Q: What does DFT (PBEsol) give for a substitutional Ge impurity at the Si site in low quartz (SiO2) (1 in 9)?
A: The theoretical maximum gap around the Fermi energy is 5.220 eV and the theoretical electronic gap between occupied and empty levels is 5.220 eV.
As measured, undoped SiO2 (quartz, P3121) has a band gap of 9.0 eV (approximate).

Q: What does hybrid DFT (HSE06) give for In2GaP3 (P3m1)?
A: The theoretical maximum gap around the Fermi energy is 1.431 eV and the theoretical electronic gap between occupied and empty levels is 1.431 eV.

Task: estimate the hybrid DFT (HSE06) result for a substitutional In impurity at the Mo site in trigonal WMoSSe3 (P3m1, No. 156) (1 in 4) (remark: doubtful: the moment doesn't fit the electron count, so bands are partly filled on this k-mesh).
Answer: theoretical maximum gap around the Fermi energy 0.372 eV, theoretical electronic gap between occupied and empty levels 0.000 eV, total magnetic moment per cell 1.5 μ_B and largest atomic spin magnetic moment 0.211 μ_B

Task: estimate the PBE+D3(BJ) result for a neutral Al interstitial in Ga3Al3As5Sb (P3m1) (36-atom cell) (remark: doubtful).
Answer: theoretical maximum gap around the Fermi energy 0.267 eV

Task: estimate the HSE06@PBE result for SnSi4C5 (P3m1).
Answer: theoretical maximum gap around the Fermi energy 1.845 eV and theoretical electronic gap between occupied and empty levels 1.845 eV

Q: What does hybrid DFT (HSE06) give for the neutral Te self-interstitial in trigonal ordered Cd0.5Zn0.5Te (P3m1, No. 156) (36-atom cell)?
A: The theoretical maximum gap around the Fermi energy is 1.341 eV and the theoretical electronic gap between occupied and empty levels is 1.341 eV.

Q: What does revPBE give for monoclinic Cd3Mn2Te5 (Cm, No. 8)?
A: The theoretical maximum gap around the Fermi energy is 0.600 eV and the theoretical electronic gap between occupied and empty levels is 0.600 eV.

Task: estimate the PW91 result for Hf2ZrTiO8 (P-42m).
Answer: theoretical maximum gap around the Fermi energy 3.427 eV and theoretical electronic gap between occupied and empty levels 3.427 eV

Q: What does HSE06@PBE give for a neutral missing O atom (next to 2 Cd and 4 Mg) in tetragonal Mg2CdZnO4 (P4/mmm, No. 123) (32-atom cell)?
A: The theoretical maximum gap around the Fermi energy is 2.021 eV and the theoretical electronic gap between occupied and empty levels is 2.021 eV.

Task: estimate the hybrid DFT (HSE06) result for HfZrSi2O8 (P-4m2).
Answer: theoretical maximum gap around the Fermi energy 4.969 eV and theoretical electronic gap between occupied and empty levels 4.969 eV

Q: What does DFT (PBE) give for a neutral F interstitial in Na2Li4CdCl8 (I4/mmm) (30-atom cell)?
A: The theoretical maximum gap around the Fermi energy is 2.828 eV and the theoretical electronic gap between occupied and empty levels is 0.000 eV.

Q: What does DFT (LDA) give for a neutral missing O atom (site 8 of 8) in monoclinic Zn3Al2SnO8 (Cm, No. 8) (28-atom cell)?
A: The theoretical maximum gap around the Fermi energy is 1.419 eV and the theoretical electronic gap between occupied and empty levels is 1.419 eV.

Task: estimate the DFT (PBE) result for a neutral missing Si atom in beta-Si3N4 (42-atom cell) (remark: doubtful: the moment doesn't fit the electron count, so bands are partly filled on this k-mesh).
Answer: theoretical maximum gap around the Fermi energy 3.635 eV and theoretical electronic gap between occupied and empty levels 0.000 eV
Experiment gives undoped Si3N4 (amorphous) a band gap of 5.0 eV (298 K).

Q: What does DFT (r2SCAN) give for monoclinic ordered GeS0.5Se1.5 (C2, No. 5)?
A: The theoretical maximum gap around the Fermi energy is 1.792 eV and the theoretical electronic gap between occupied and empty levels is 1.792 eV.

Q: What does HSE06@PBE give for monoclinic Cd2P2O7 (C2/m, No. 12)?
A: The theoretical maximum gap around the Fermi energy is 4.585 eV and the theoretical electronic gap between occupied and empty levels is 4.585 eV.

Q: What does HSE06@PBE give for orthorhombic Zn5S3SeTe (Imm2, No. 44)?
A: The theoretical maximum gap around the Fermi energy is 1.949 eV and the theoretical electronic gap between occupied and empty levels is 1.949 eV.